Q: What does r²SCAN give for a neutral S vacancy in Ag3PS4 in Pmn21 (site 2a at 0 0.81 0.15, S-rich)?
A: The defect formation enthalpy ΔH_f is 1.28 eV.

Task: estimate the r²SCAN+rVV10 result for MnGa2TeSe3 in P1 (at 300 K).
Answer: κ_L,a 4.8 W/(m K), LTC along the b-axis 4.9 W/(m K) and κ_L along c 6.3 W/(m K)

Q: What does r²SCAN+rVV10 give for the (101) surface of C2H2F3KO4S in P21/c (ending in F (out of KHSF) over C (out of COF), half a plane of F, OF (out of COF), H, C, 2 O, O, KHSF, KHS (out of KHSF) and O)?
A: The occupied surface-state energy relative to the VBM is 0.23 eV and the isotropic surface stress f (tensile positive) is 0.1 N/m.

Q: What does r²SCAN give for AuRhCa2 in No. 123?
A: The CIELAB lightness is 83, the redness (a*) is -1, the b* (CIELAB color) is 7 and the chroma in the CIE L*a*b* colour space is 7.

Task: estimate the r²SCAN result for AuCoY2C in No. 123.
Answer: bulk modulus B 115 GPa

Q: What does r²SCAN+rVV10 give for SnGeO3 in No. 148?
A: The exfoliation energy per unit area is 16.5 meV/Å^2, the energy cost per atom of exfoliating a layer is 35 meV/atom and the single-layer ionisation potential is 5.93 eV.

Task: estimate the r²SCAN+rVV10 result for Ag4TiTe4 in I-42m.
Answer: Ag phonon band center 87 cm^-1, Ti phonon band center 226 cm^-1 and Te phonon band center 112 cm^-1

Task: estimate the r²SCAN with HSE06 band edges result for V_Ag in α-silver antimony disulfide in No. 15 (Wyckoff 4e, fractional coordinates (0, 0.49, 0.25), defect formation energy minimized over allowed chemical potentials).
Answer: formation energy ΔE_f with the Fermi level at the center of the bandgap 0.16 eV